{"formula": "RbScZnBr3Cl3", "sg": "P1", "xc": "SevenNet-l3i5+D3(BJ) (machine-learned potential)", "unit cell volume (Z = 1) [Å³]": 275.1}
{"formula": "Rh2TaVO8", "sg": "Imm2", "xc": "r²SCAN+rVV10", "unit cell volume [Å³]": 253.4, "number of formula units Z": 2}
{"formula": "BiTaO4", "sg": "I41/a", "xc": "HSE06", "unit cell volume (Z = 4) [Å³]": 320.5}
{"formula": "Sr3GeO", "sg": "Pnma", "xc": "PBE", "unit cell volume [Å³]": 526.0, "number of atoms in the cell": 20}